DFT results

Task: estimate the r2SCAN+rVV10 result for spinel MgSc2Se4 (Fd-3m).
Answer: total magnetic moment per formula unit 0.00 μB

Task: estimate the r2SCAN+rVV10 result for Ag7Te3Se (Cm).
Answer: total magnetic moment per formula unit 0.00 μB

Task: estimate the DFT-r2SCAN result for TaRhP (Pnma).
Answer: total magnetic moment per formula unit 0.00 μB

Q: What does LAK give for HfZrV2Te8 (hafnium zirconium vanadium telluride) (P2/m) (remark: another spin order may be lower)?
A: The total magnetic moment per formula unit is 2.52 μB.

Q: What does r2SCAN+rVV10 give for Fe2NI (Pna2_1)?
A: The total magnetic moment per formula unit is 0.00 μB.

Task: estimate the rev-vdW-DF2 result for SeI2 (selenium diiodide) (P4_2/mnm).
Answer: total magnetic moment per formula unit 0.00 μB

Q: What does DFT-r2SCAN give for MgHfTiZnAl4 (Pmm2)?
A: The total magnetic moment per formula unit is 0.00 μB.

Q: What does r2SCAN+rVV10 give for LiPbLaCl6 (lithium lead lanthanum chloride) (P3)?
A: The total magnetic moment per formula unit is 0.00 μB.

Q: What does DFT-r2SCAN give for Ti2WSi6 (titanium tungsten silicide) (C222)?
A: The total magnetic moment per formula unit is 0.00 μB.

Q: What does WC give for TaCrMo4C4 (tantalum chromium molybdenum carbide) (P2/m) (remark: another spin order may be lower)?
A: The total magnetic moment per formula unit is 1.16 μB.

Q: What does DFT-r2SCAN give for La2MgTiO6 (lanthanum magnesium titanate) (R-3)?
A: The total magnetic moment per formula unit is 0.00 μB.

Task: estimate the r2SCAN+rVV10 result for BaMg2PbSn intermetallic (P4/nmm).
Answer: total magnetic moment per formula unit 0.00 μB

Q: What does DFT-r2SCAN give for CsSnAsF6 (R3m)?
A: The total magnetic moment per formula unit is 0.00 μB.

Q: What does DFT-HSE06 give for FeZn2 (Cmcm)?
A: The total magnetic moment per formula unit is 2.72 μB.

Task: estimate the DFT-r2SCAN result for ZrTiIr2 intermetallic (P4/mmm).
Answer: total magnetic moment per formula unit 0.14 μB

Task: estimate the r2SCAN+rVV10 result for Tl2PuTeSe4 (P2/m).
Answer: total magnetic moment per formula unit 4.21 μB